DFT results

When the Nb2SmN4(111) surface (No. 62) is calculated with DFT (r2SCAN) (remark: 4f levels left out), the surface ionization energy is 3.67 eV.
When VAlB (Cmcm) is calculated with DFT (r2SCAN), the V 3d partial density of states at the Fermi level per eV per V atom is 1.29, the Al 3p partial density of states at the Fermi level per eV per Al atom is 0.13 and the B 2p partial density of states at the Fermi level per eV per B atom is 0.053.
We ran derived from Boltzmann transport at a constant relaxation time (r2SCAN's bands fitted to HSE06's, with spin-orbit coupling), and from Boltzmann transport with scattering in proportion to the density of states (r2SCAN's bands fitted to HSE06's, with spin-orbit coupling) on ordered Hg0.5Cd0.5Te0.5Se0.5 (No. 160) (temperature: 300, bands: hse06) and found that its two-model consensus thermoelectric power at 300 K with no doping is -67 μV K⁻¹.
When Pb2Ga(SeO3)2BrF2 (P21) is calculated with DFT (r2SCAN), the cell volume per atom is 16.2 Å3/atom.
We ran r2SCAN+rVV10 on a neutral missing S atom in Te2SO7 (No. 31) (sulfur-rich environment) and found that its E_form is 7.23 eV.
We ran r2SCAN+U shifted to the HSE06 gap on CoNaCs2F6 (No. 12) and found that its n∞ is 1.54, its optical dielectric constant is 2.36, its index of refraction at 589 nm is 1.55, its long-wavelength birefringence is 0.008, its Δn(589 nm) is 0.009 and its Abbe no. is 46.
When NbN(10-10) (P-6m2)/Nb3Se4(10-10) (P6_3/m) is calculated with r2SCAN+rVV10, the interfacial work of separation is 1.50 J/m^2, the shortest nearest-neighbour distance across the interface is 2.00 Å and the work function difference (NbN minus Nb3Se4) is 1.78 eV.
When PtIrMg2 (No. 123) is calculated with DFT (r2SCAN), the calculated band-gap energy is 0.00 eV.